Within PET-MAD, a (130) slab of orthorhombic V₃SiN (Cmcm) is found to have an adsorption energy of intact N₂ from a machine-learned potential, with geometries optimized by the same potential of -0.85 eV.